{"formula": "RbInS2", "sg": "C2/c", "case": "cell and ions relaxed in r2SCAN+rVV10", "xc": "G0W0 from PBE", "calculated band gap [eV]": 3.67}
{"formula": "BaSb2F12", "sg": "P-1", "xc": "r²SCAN+rVV10", "layer electron affinity [eV]": 5.08, "layer thickness between outermost nuclei [Å]": 7.85, "layer spacing in the crystal [Å]": 8.65, "shortest contact between layers [Å]": 2.79}
{"formula": "La2Cu4GaSi3", "sg": "P-4m2", "xc": "r2SCAN", "states at the Fermi level per eV per atom of its element (La 5d)": 0.53, "states at the Fermi level per eV per atom of its element (La 4f)": 0.080, "states at the Fermi level per eV per atom of its element (Cu 3d)": 0.13, "states at the Fermi level per eV per atom of its element (Ga 4s)": 0.061, "states at the Fermi level per eV per atom of its element (Ga 4p)": 0.32, "states at the Fermi level per eV per atom of its element (Si 3p)": 0.36}
{"formula": "NiGeO3", "sg": "P21/c", "case": "compare: mixture", "xc": "RPBE", "volume in RPBE [Å³ per atom]": 11.98, "formation energy in RPBE [eV per atom]": -1.081, "largest moment on an atom in RPBE [μB]": 1.59}
{"formula": "BaZn(BO3)F", "sg": "P-6", "case": "electrons", "xc": "r²SCAN + spin-orbit coupling", "Seebeck coefficient at 600 K (doping 1e+18 per cm³) [μV/K]": -495, "Seebeck coefficient at 600 K (doping 1e+19 per cm³) [μV/K]": -300, "Seebeck coefficient at 600 K (doping 1e+20 per cm³) [μV/K]": -125}
{"formula": "Mn6Ga5Al", "sg": "Cmmm", "xc": "r2SCAN", "shear modulus [GPa]": 68.8, "Young's modulus [GPa]": 168, "Poisson ratio": 0.22, "density [g/cm³]": 6.93, "hydrostatic bulk modulus [GPa]": 101, "universal anisotropy index": 0.44}
{"formula": "Sr3Cu2P4", "sg": "C2/m", "xc": "r2SCAN", "resistivity times mean free path along worst axis [×10⁻¹⁶ Ω m²]": 310}
{"formula": "Sr4Bi2N", "sg": "I4/mmm", "xc": "r²SCAN+rVV10", "shear modulus [GPa]": 20.9, "Young's modulus [GPa]": 53.5, "Poisson ratio": 0.28, "density [g/cm³]": 5.82, "hydrostatic bulk modulus [GPa]": 40.5, "universal anisotropy index": 0.50}
{"formula": "K2TiSe3", "sg": "C2/c", "xc": "r²SCAN+rVV10", "volume [Å³ per atom]": 29.3}
{"formula": "Mg(BH4)2", "sg": "P42nm", "case": "holes", "xc": "r²SCAN + spin-orbit coupling", "highest power factor over relaxation time (300 K) [×10¹⁰ W/(m K² s)]": 27, "highest power factor over relaxation time (600 K) [×10¹⁰ W/(m K² s)]": 32, "highest power factor over relaxation time (900 K) [×10¹⁰ W/(m K² s)]": 32}
{"formula": "Zr3Pd2Zn", "sg": "P4mm", "xc": "r2SCAN", "nearest neighbours (Pd–Zn) [Å]": 2.68, "nearest neighbours (Zr–Pd) [Å]": 2.86, "nearest neighbours (Zr–Zn) [Å]": 2.88}
{"formula": "2H-AgAlO2", "xc": "SCAN+rVV10", "formation energy [eV per atom]": -2.29}
{"formula": "orthorhombic SiSe2", "case": "point defect F_Se", "xc": "DD-RSH-CAM", "transition level above valence band (+1/0) [eV]": 1.67, "transition level below conduction band (+1/0) [eV]": 1.81, "transition level above valence band (0/-1) [eV]": 2.38, "transition level below conduction band (0/-1) [eV]": 1.10}
{"formula": "Cu2Au8Zn3", "sg": "Cmmm", "xc": "r2SCAN", "mean Bader basin volume (Cu) [Å³]": 11.2, "mean Bader basin volume (Au) [Å³]": 21.2, "mean Bader basin volume (Zn) [Å³]": 11.0}
{"formula": "LaPdGa", "sg": "P31m", "case": "point defect In_Ga, substituted fraction x = 1/9", "xc": "PBEsol", "substitution energy [eV]": 0.18}
{"formula": "KCuS", "sg": "Pnma", "xc": "r²SCAN+rVV10", "shear modulus [GPa]": 4.5, "Young's modulus [GPa]": 12.6, "Poisson ratio": 0.40, "density [g/cm³]": 2.61, "hydrostatic bulk modulus [GPa]": 19.7, "universal anisotropy index": 5.4}
{"formula": "Hf2RuIr", "sg": "Cmcm", "xc": "r2SCAN", "states at the Fermi level per eV per atom of its element (Hf 5d)": 0.46, "states at the Fermi level per eV per atom of its element (Ru 4d)": 0.31, "states at the Fermi level per eV per atom of its element (Ir 5d)": 0.23}
{"formula": "Ag2ZnSnS4", "sg": "I-42m", "case": "+1.5% equibiaxial strain in (001), other strain components zero", "xc": "PET-OMAD-S (machine-learned potential)", "energy relative to the unstrained cell [meV/atom]": 3.919, "mean in-plane stress, positive in tension [GPa]": 1.811}
{"formula": "Li3Y2Fe5Te10", "sg": "C2/m", "xc": "r2SCAN", "volume [Å³ per atom]": 25.0}
{"formula": "Gd2Te3", "sg": "Pnma", "case": "155Gd Mössbauer spectrum", "xc": "r²SCAN+rVV10", "mean isomer shift against a source in SmPd3 [mm/s]": 0.60}
{"formula": "ErSb(100)/SnO2(100)", "xc": "r²SCAN+rVV10 with HSE06 band edges", "remark": "this method failed a lab check: a barrier's change between two metals on one substrate; 4f levels left out", "electron barrier [eV]": -0.547, "hole barrier [eV]": 3.40}
{"formula": "Y6Sb2AsSe3", "sg": "C2/m", "xc": "r²SCAN+rVV10", "remark": "metallic, and in good metals electrons carry most of the heat", "bulk over shear modulus": 1.61, "longitudinal sound speed [km/s]": 4.87, "transverse sound speed [km/s]": 2.84, "mean sound speed [km/s]": 3.15, "Debye temperature [K]": 318, "minimum lattice thermal conductivity [W/(m K)]": 0.67}
{"formula": "YRh2B2C", "sg": "I4/mmm", "xc": "r2SCAN", "root mean square Fermi speed [×10⁶ m/s]": 0.55, "coupling weighted logarithmic mean phonon energy [meV]": 23, "coupling weighted root mean square phonon energy [meV]": 41, "lambda times mean square phonon energy [meV²]": 650, "phonon energy below which half of lambda lies [meV]": 22, "highest phonon energy [meV]": 160}
{"formula": "KMg4Bi3", "sg": "P4/mmm", "xc": "r²SCAN shifted to the HSE06 gap + spin-orbit coupling", "calculated onset above band gap [eV]": 0.37, "onset of direct absorption at 10 per μm [eV]": 1.72, "direct absorption at 589 nm [per μm]": 18, "efficiency of an ideal solar cell 0.5 μm thick by direct absorption [%]": 6.9}